{"formula": "K2As", "sg": "R-3m, #166", "xc": "HSE06 hybrid DFT", "computed minimum direct band gap [eV]": 0.67}
{"formula": "CsTl4F5", "sg": "C2/m, #12", "xc": "r2SCAN meta-GGA", "computed minimum direct band gap [eV]": 3.34}
{"formula": "BaCN2", "sg": "R-3m", "xc": "GGA-PBE", "computed minimum direct band gap [eV]": 3.89}
{"formula": "RuSiS", "sg": "Pmn2_1, #31", "xc": "HSE06 hybrid DFT", "computed minimum direct band gap [eV]": 1.70}
{"formula": "Be9Te6Se2Br2", "sg": "Pmm2, #25", "xc": "HSE06 hybrid DFT", "computed minimum direct band gap [eV]": 2.53}
{"formula": "YCrSbO6", "sg": "P312, #149", "xc": "r2SCAN+U", "computed minimum direct band gap [eV]": 0.69}
{"formula": "SnO2", "sg": "Cmmm", "xc": "HSE06 hybrid DFT", "computed minimum direct band gap [eV]": 0.76, "mass per unit volume [g/cc]": 6.83, "energy relative to competing phases [meV/atom]": 244, "measured": "SnO2 (P42/mnm): band gap = 3.7 eV (n-type); SnO2 (phase not stated): density = 6950 kg/m³, or 6.95 g/cm³ (tetragonal)"}
{"formula": "LaYO3", "sg": "P3m1", "xc": "HSE06 hybrid DFT", "computed minimum direct band gap [eV]": 5.98, "mass per unit volume [g/cc]": 6.14, "energy relative to competing phases [meV/atom]": 77}
{"formula": "CsTlBi2S4", "sg": "P2/m, #10", "xc": "HSE06 hybrid DFT", "computed minimum direct band gap [eV]": 1.58, "computed band gap in the presence of spin-orbit coupling [eV]": 0.96}
{"formula": "Ba2CoSbO6", "sg": "P4/mbm, #127", "xc": "r2SCAN+U", "computed minimum direct band gap [eV]": 1.47}
{"formula": "LiYSiO4", "sg": "Cmcm, #63", "xc": "HSE06 hybrid DFT", "computed minimum direct band gap [eV]": 5.86}
{"formula": "NaAsTe2", "sg": "C2/c, #15", "xc": "HSE06 hybrid DFT", "computed minimum direct band gap [eV]": 1.30}
{"formula": "Cs2Pt2CrS4", "sg": "Cmcm, #63", "xc": "GGA-PBE", "computed minimum direct band gap [eV]": 1.00}
{"formula": "TlGe2IBr4", "sg": "I4/mcm, #140", "xc": "r2SCAN meta-GGA", "computed minimum direct band gap [eV]": 1.85}
{"formula": "BaSeF", "sg": "C2/m, #12", "xc": "HSE06 hybrid DFT", "computed minimum direct band gap [eV]": 2.77}
{"formula": "Be2MnF6", "sg": "C2", "xc": "r2SCAN+U", "computed minimum direct band gap [eV]": 5.07}